Calculated properties

With r2SCAN + SOC, we obtain for holes in BaCa2MgSi2O8 (P-3m1) a Seebeck coefficient α for a doping density of 1e+18/cm³ at 900 K of 844 μV K⁻¹, a Seebeck coefficient α for a doping density of 1e+19/cm³ at 900 K of 646 μV K⁻¹, a Seebeck coefficient α for a doping density of 1e+20/cm³ at 900 K of 448 μV K⁻¹ and a Seebeck coefficient α for a doping density of 1e+21/cm³ at 900 K of 257 μV K⁻¹.
Calculations on positive charge carriers (holes) in Au₂TeS (Cm, No. 8) with r2SCAN + SOC (remark: The undoped crystal's own electrons and holes change the coefficient by 10 μV/K or more up to 10²⁰ per cm³ at 300 K, up to 10²¹ at 600 K and up to 10²¹ at 900 K, and the second set's often at heavier doping and lower temperature too. Those values, of which some even have their sign reversed, hang on the overlap, and on giving electrons and holes the same relaxation time. r2SCAN can close a real gap. HSE06 gives these bands no gap) yield a Seebeck coefficient α for a doping density of 1e+18/cm³ at 900 K of -18 μV K⁻¹, a Seebeck coefficient α for a doping density of 1e+19/cm³ at 900 K of -16 μV K⁻¹, a Seebeck coefficient α for a doping density of 1e+20/cm³ at 900 K of -2 μV K⁻¹ and a Seebeck coefficient α for a doping density of 1e+21/cm³ at 900 K of 67 μV K⁻¹.